InAl2N3 (Cmc21)
functional: DFT (r2SCAN)
volume of the conventional unit cell (Z = 4): 284.7 Å³
volume per atom: 11.86 Å³

Cd₈O₄SSeTe₂ (Pm)
functional: DFT-PBEsol
volume of the conventional unit cell: 352.7 Å³
number of atoms in the cell: 16
volume per atom: 22.04 Å³

Ca10Pt7Ge3 (P63/mcm)
functional: DFT (r2SCAN)
volume of the conventional unit cell: 934.0 Å³
number of formula units Z: 2

Al₂SSe (R3m)
functional: DFT (LDA)
volume of the conventional unit cell (hexagonal axes, 12 atoms): 268.3 Å³

AlLaO₃ (I4/mcm)
functional: PET-OMAD-S (machine-learned potential)
volume of the conventional unit cell (20 atoms): 219.5 Å³

AlAs₂Ga₂Sb (P3m1)
functional: WC
volume of the conventional unit cell (Z = 1): 149.0 Å³
volume per atom: 24.83 Å³

NbO₈TaY₂ (P2)
functional: DFT-PBEsol
volume of the conventional unit cell: 143.9 Å³
number of formula units Z: 1

Cl₃Cu₂ (R-3c)
functional: SevenNet-l3i5 (machine-learned potential)
volume of the conventional unit cell (hexagonal axes): 563.1 Å³
number of atoms in the cell: 30

SbNbO4 (Pnna)
functional: DFT-PBEsol
volume of the conventional unit cell: 324.9 Å³
number of atoms in the cell: 24
volume per atom: 13.54 Å³

Ga₃Ti₂Zn (P2/m)
functional: hybrid DFT (HSE06)
volume of the conventional unit cell: 91.74 Å³
number of formula units Z: 1
volume per atom: 15.29 Å³

FeTe (Cmcm)
functional: DFT-PBEsol
remark: not the ground state
volume of the conventional unit cell (Z = 4): 139.4 Å³
volume per atom: 17.42 Å³

CsY10O10 (I4/mmm)
functional: r²SCAN+rVV10
volume of the conventional unit cell (126 atoms): 2964 Å³

GeSiO4 (P321)
functional: rigid-ion Morse (force field)
volume of the conventional unit cell (12 atoms): 218.0 Å³
volume per atom: 18.17 Å³

FeLuSi (I4/mmm)
functional: PET-OMat-S (machine-learned potential)
volume of the conventional unit cell (Z = 4): 202.4 Å³
volume per atom: 16.87 Å³

AlSn₃Y₁₂ (P4/mmm)
functional: SevenNet-0 (machine-learned potential)
volume of the conventional unit cell (16 atoms): 454.0 Å³
volume per atom: 28.37 Å³

HgSSeZn (R3m)
functional: Stillinger-Weber (force field)
volume of the conventional unit cell (hexagonal axes): 285.2 Å³
number of formula units Z: 3
volume per atom: 23.77 Å³